NiPd3In2 in P-3m1, No. 164 by HSE06 hybrid DFT → calculated band gap 0.0 eV